DFT results

r²SCAN+rVV10 shifted to the HSE06 gap gives Sb₃NS₃ in P6₃/m an onset of direct absorption at 10 per μm of 1.32 eV, a direct absorption at 589 nm of 33 per μm and an efficiency of an ideal solar cell 0.5 μm thick by direct absorption of 31.9 %. r²SCAN+rVV10 shifted to the HSE06 gap gives Fr2LiYI6 in Fm-3m an onset of direct absorption at 10 per μm of 4.38 eV, a direct absorption at 589 nm of 0.00 per μm and an efficiency of an ideal solar cell 0.5 μm thick by direct absorption of 0.0 %. r²SCAN+rVV10 shifted to the HSE06 gap gives NaB₂F₈ in C2/m an onset of direct absorption at 10 per μm of 3.10 eV, a direct absorption at 589 nm of 0.00 per μm and an efficiency of an ideal solar cell 0.5 μm thick by direct absorption of 5.3 %. r²SCAN shifted to the HSE06 gap gives Gd₂SrO₄ in Fd-3m an onset of direct absorption at 10 per μm of 5.69 eV, a direct absorption at 589 nm of 0.00 per μm and an efficiency of an ideal solar cell 0.5 μm thick by direct absorption of 0.0 %.